Calculated properties

Q: What does r2SCAN give for CaRu4Sn6 [I-42m]?
A: The Fermi-level density of states is 0.55 per eV per atom.

Task: estimate the r²SCAN+rVV10 result for monolayer PdS2 on TaN(100) (remark: the sheet didn't stay whole).
Answer: interfacial spacing 2.468 angstrom and work function Φ of the contact 3.097 eV

Q: What does HISS give for the (100) surface of MgLaSn [I4/mmm] (9.1 Å film)?
A: The electron work function is 3.49 eV.

Q: What does r2SCAN give for MgHfPdAg [F-43m]?
A: The imaginary part of the interband dielectric function at 3 eV is 8.8 and the imaginary part of the interband dielectric function at 5 eV is 6.6.

Q: What does r²SCAN+rVV10 give for Ag3Au2Sb [P-62m]?
A: The spin polarization of the current (negative for minority spin) is 0.00 %, the vF (rms) is 9.60 10⁵ m/s, the lowest plasma frequency ωp along any direction is 6.26 eV, the resistivity scaling figure of merit ρ0 × λ is 11.9 10⁻¹⁶ Ω m², the ρ0λ along the optimal transport axis is 11.4 10⁻¹⁶ Ω m² and the resistivity–mean free path product along the least favorable axis is 12.1 10⁻¹⁶ Ω m².

Task: estimate the r2SCAN result for BaPdIn3 [Cmcm].
Answer: Vzz at the Ba nucleus 3.19 ×10²¹ V/m², Ba quadrupolar asymmetry parameter ηQ 0.41, magnitude of e²qQ/h at the Ba site 18.2 MHz, maximum barium nuclear quadrupole resonance (NQR) frequency 9.36 MHz, Vzz at the Pd nucleus 3.37 ×10²¹ V/m² and Pd quadrupolar asymmetry parameter ηQ 0.49

Task: estimate the r²SCAN with spin–orbit coupling result for CsRb2Ge2Cl7 [C2/m].
Answer: energy separation of the spin-split valence bands 0.00 meV, spin-splitting parameter α of the valence band 0.00 eV Å, SOC-induced conduction-band spin splitting 0.00 meV and spin-splitting coefficient αCB 0.00 eV Å

Q: What does r²SCAN+U give for NiIr2F9 [P321]?
A: The μ0M is 0.076 T and the spin polarisation P(EF) is 100 %.

Task: estimate the HSE06 result for Ti3Zn2Sn [P4/mmm].
Answer: enthalpy of formation -0.16 eV per atom

Q: What does r²SCAN+U give for Fe2Ge3O8 [C2/m] (temperature: 600 K)?
A: The median MFP of heat-carrying phonons is 33 nm, the median group velocity of heat-carrying phonons is 3.9 km/s and the thermal-conductivity-weighted median phonon lifetime is 6.9 ps.

Task: estimate the r2SCAN result for Sr2MgAu3Zn4 [P-4m2].
Answer: theoretical Eg (with SOC) 0.00 eV

Task: estimate the r2SCAN result for Y2NiIr3Ge4 [P-4m2].
Answer: Fermi-level density of states 0.45 per eV per atom

Task: estimate the HISS result for Co2PtAl3 [Cmmm].
Answer: density of states N(E) averaged over approximately EF ± 0.2 eV 0.203 states/eV per atom

Q: What does r²SCAN+rVV10 with HSE06 band edges give for a Ti3AlN(100) contact to Mg2SiO4(101) (remark: this method failed a lab check: a barrier's change between two metals on one substrate)?
A: The n-SBH is 2.28 eV and the p-SBH is 4.50 eV.

Task: estimate the r²SCAN+rVV10 result for Rb2YInCl6 [P21/c].
Answer: energy separation between the two highest valence bands 0.00 eV

Task: estimate the PBEsol result for KNb3O6F3 [C2].
Answer: elastic shear modulus 72 GPa and elastic modulus (E) 185 GPa

Q: What does r2SCAN give for BaRhN [P42/mmc]?
A: The enthalpy of formation is -0.58 eV per atom.

Q: What does SCAN give for CeSi [Pnma]?
A: The Ce spin magnetic moment ms is 1.06 Bohr magnetons.

Task: estimate the optB86b-vdW result for Y4PtSe3 [I4/mmm].
Answer: mean atomic volume 23.8 Å³/atom

Q: What does r²SCAN+U+rVV10 give for K3CrBr6 [P21/c]?
A: The opposite-spin valence band edge below the VBM is 0.00 eV and the spin splitting between the conduction band edges is 1.55 eV.

Q: What does r²SCAN+U give for strontium manganese pyrophosphate [P21/c]?
A: The average on-site force constant of Sr is 103 N/m, the average on-site force constant of Mn is 151 N/m, the average on-site force constant of P is 1024 N/m and the average on-site force constant of O is 352 N/m.

Task: estimate the r²SCAN+rVV10 result for La2Si2O7(011) on top of GaP(110).
Answer: work of separation (WoS) 0.83 J/m², minimum atom–atom distance between film and substrate 1.95 angstrom and interface dipole barrier -3.11 eV

Q: What does TM give for MgPtP [P-6m2]?
A: The mean atomic volume is 16.4 Å³/atom.

Q: What does r2SCAN give for Sr6ZnNb2O12 [C2/m]?
A: The mean atomic volume is 14.4 Å³/atom.